With r²SCAN, we obtain for VRhInO₆ (P4₂nm) a unit cell volume of 196.6 Å³ and a number of formula units Z of 2.

With r²SCAN, we obtain for BiGa₂SbO₈ (Cmmm) a unit cell volume (Z = 2) of 269.6 Å³ and a volume per atom of 11.23 Å³.

Calculations on Li3AlP2 (Ibam) with r2SCAN+SOC yield a unit cell volume (Z = 4) of 392.7 Å³.

Calculations on Na4HCl3 (Pm-3m) with PBE yield a unit cell volume of 175.0 Å³, a number of atoms in the cell of 8 and a volume per atom of 21.88 Å³.